Calculated properties

Compound	Space group	Functional	Remark	Magnetic moment [μB/formula unit]
stannite Cu$_{2}$HgGeS$_{4}$	-	r²SCAN	-	0.00
monoclinic potassium copper palladium selenide KCuPdSe$_{5}$	P2$_{1}$/m, no. 11	r²SCAN	-	0.00
monoclinic lithium zirconium sulfide Li$_{2}$ZrS$_{3}$	C2/m, no. 12	r²SCAN	-	0.00
NbFeRh14	P4/mmm	r²SCAN	-	0.00
tetragonal Cs$_{2}$Ca$_{2}$BrCl$_{5}$	I422, no. 97	r2SCAN+rVV10	-	0.00
Hf3WN6	R-3	r²SCAN	-	0.00
orthorhombic SrMg$_{2}$Si$_{2}$O$_{7}$	Cmcm, no. 63	HSE	-	0.00
orthorhombic Y-Mg-Rh compound YMg$_{4}$Rh	Pmma, no. 51	r2SCAN+rVV10	-	0.00
cubic strontium neptunium fluoride SrNpF$_{6}$	Fm$\bar{3}$m, no. 225	r²SCAN	-	3.00
tetragonal molybdenum aluminum antimonide Mo$_{2}$AlSb$_{3}$	P$\bar{4}$m2, no. 115	HISS	another spin order may be lower	1.82
MnNi2In3	P4/mmm	GGA-PBEsol	-	0.00
cubic magnesium palladium antimonide MgPd$_{2}$Sb	Fm$\bar{3}$m, no. 225	r²SCAN	-	0.00
tetragonal Zr-Au-Be compound Zr$_{2}$AuBe$_{2}$	P4/mbm, no. 127	r²SCAN	-	0.00
orthorhombic Fe-Pt-Pd-Ni compound Fe$_{2}$PtPd$_{3}$Ni$_{6}$	Pmm2, no. 25	GGA-PBE	another spin order may be lower	11.20
orthorhombic B$_{3}$O$_{4}$F	Pca2$_{1}$, no. 29	r²SCAN	-	0.00
trigonal cobalt manganese tantalum telluride Co$_{3}$MnTa$_{4}$Te$_{8}$	P3m1, no. 156	r2SCAN+rVV10	the magnetic order is undecided	0.00
Sc9Al4N6	C2/m	r²SCAN	-	0.00
hexagonal U-Pt-Ga compound UPtGa	P$\bar{6}$2m, no. 189	r²SCAN	-	0.00
hexagonal vanadium tungsten rhenium sulfide VWReS$_{6}$	P6$_{3}$/m, no. 176	r2SCAN+rVV10	-	0.00
cubic Ni-Pd compound Ni$_{7}$Pd	Fm$\bar{3}$m, no. 225	r²SCAN	-	5.64
monoclinic lithium copper chromium oxide Li$_{3}$Cu$_{4}$CrO$_{8}$	C2/m, no. 12	r2SCAN+U	-	3.00
cubic sodium uranate(V)	Pm$\bar{3}$m, no. 221	TASK	another spin order may be lower	1.0
VBeSi4	I4/mcm	r²SCAN	-	0.00
hexagonal tantalum niobium sulfide Ta$_{3}$NbS$_{6}$	P6$_{3}$22, no. 182	r2SCAN+rVV10	-	0.00
Mg3CoBr8	R-3m	r2SCAN+U+rVV10	-	0.00
orthorhombic manganese aluminum oxide MnAlO$_{3}$	Pnma, no. 62	r²SCAN	-	0.00
trigonal Mn$_{9}$SiGe$_{2}$	P$\bar{3}$m1, no. 164	vdW-DF-C09	another spin order may be lower	20.22
triclinic thulium scandium tantalum carbide Tm$_{7}$ScTa$_{8}$C$_{16}$	P$\bar{1}$, no. 2	r²SCAN	4f moments left out	0.00
trigonal SnICl	P3m1, no. 156	r²SCAN	-	0.00
ScBeAlSi2	P3m1	r²SCAN	-	0.00
ilmenite-type MnNiO$_{3}$	-	GGA-PBE	not the ground state	5.00
trigonal platinum dibismuthide	P31m, no. 157	rev-vdW-DF2	-	0.00